Calculated properties

PET-MAD-S 1.6 (machine-learned potential) run on BaSrZn2SiGe (P3m1, no. 156) finished: unit cell volume = 153.1 Å³, number of atoms in the cell = 6
DFT-PBEsol run on In2GaN3 (Cm, no. 8) finished: unit cell volume (Z = 4) = 336.5 Å³
DFT (LDA) run on 21R-carborundum finished: unit cell volume (hexagonal axes, Z = 21) = 425.5 Å³
r²SCAN+U run on manganese fluorotitanate (R-3, no. 148) finished: unit cell volume (hexagonal axes, 24 atoms) = 336.2 Å³, volume per atom = 14.01 Å³
DFT-PBE run on BeY3PS4 (P-43m, no. 215) finished: unit cell volume (Z = 1) = 202.5 Å³
DFT-r2SCAN run on HfTiSn4 (I422, no. 97) finished: unit cell volume (12 atoms) = 295.5 Å³, volume per atom = 24.62 Å³
PBEsol+SOC run on FrCsAgScCl6 (F-43m, no. 216) finished: unit cell volume (Z = 4) = 1107 Å³
DFT-PBEsol run on CdHfN2 (P3m1, no. 156) finished: unit cell volume (4 atoms) = 53.67 Å³
DFT (LDA) run on dipotassium peroxide (Cmce, no. 64) finished: unit cell volume = 276.2 Å³, number of formula units Z = 4
DFT-r2SCAN run on V2Mn3Al (Cmmm, no. 65) (remark: doubtful) finished: unit cell volume (12 atoms) = 164.6 Å³
r²SCAN+D4 run on gamma-InSe (R3m) finished: unit cell volume (hexagonal axes) = 358.1 Å³, number of formula units Z = 6
rigid-ion Morse (force field) run on MgZnO2 (Pmmn, no. 59) finished: unit cell volume = 74.30 Å³, number of formula units Z = 2